Simulation summary

Be<sub>8</sub>Ge<sub>8</sub>BiP<sub>15</sub> in No. 1, (0 1 -1) surface by DFT (r2SCAN) -> γ<sub>surf</sub> 1.0 J/m2
γ-CuBr in F-43m, (211) surface by r2SCAN+rVV10 -> γ<sub>surf</sub> 0.2 J/m2
CaNb<sub>2</sub>Ir<sub>2</sub> in No. 139, (0 0 1) surface by DFT (r2SCAN) -> γ<sub>surf</sub> 1.5 J/m2
Ba2SrSnSe4 in P2/m, (111) surface, ending in Ba2SrSnSe4 over Ba2SrSnSe4 by r2SCAN+rVV10 -> γ<sub>surf</sub> 0.4 J/m2
TiTaO<sub>4</sub> in No. 109, (1 1 0) surface, terminated by 2 O, with TiTa beneath by r2SCAN+U -> γ<sub>surf</sub> 1.3 J/m2
LiSrAs in Pnma, (010) surface, 4.5 Å film by DFT (PBEsol) -> γ<sub>surf</sub> 0.8 J/m2
2H-tantalum(IV) selenide, (0001) surface, Se-terminated, with Ta beneath by r2SCAN+rVV10 -> γ<sub>surf</sub> 0.2 J/m2
Nb<sub>3</sub>Te<sub>4</sub> in No. 176, (12-30) surface by r2SCAN+rVV10 -> γ<sub>surf</sub> 0.8 J/m2